Simulation summary

Mg3Zn2STe4 [No. 160]; HISS; conventional cell volume (hexagonal axes) 881.2 Å³; number of formula units Z 3
Ba3P4 [No. 43]; r2SCAN+rVV10; cell volume 1670 Å³; number of formula units Z 8
Cs4AuI2Cl [No. 2]; PBEsol; cell volume (Z = 2) 798.1 Å³; volume per atom 49.88 Å³
CdMgZnSSe2 [Cc]; PBEsol; volume of the conventional unit cell (Z = 4) 582.3 Å³; volume per atom 24.26 Å³
La4Cu6MnS10 [No. 2]; BEEF-vdW; conventional cell volume 418.7 Å³; number of formula units Z 1; volume per atom 19.94 Å³
CrRuO4 [No. 109]; r2SCAN; conventional cell volume 241.2 Å³; number of atoms in the cell 24
LuCuSnS3 [No. 11]; PBEsol; conventional cell volume 239.7 Å³; number of formula units Z 2
B2Al3In3Sb4As4 [No. 5]; PBEsol; conventional cell volume 796.1 Å³; number of atoms in the cell 32
Zr2MoRu3Si3 [No. 38]; rev-vdW-DF2; conventional cell volume (Z = 2) 275.0 Å³
Al2O2Se [No. 139]; LDA; unit cell volume (Z = 2) 120.2 Å³
Sc4Ru2ZnGa [P4/mmm]; r2SCAN; cell volume (8 atoms) 138.2 Å³
spinel-type K2Cd(CN)4; vdW-DF3-opt2; cell volume 2084 Å³; number of atoms in the cell 88; volume per atom 23.68 Å³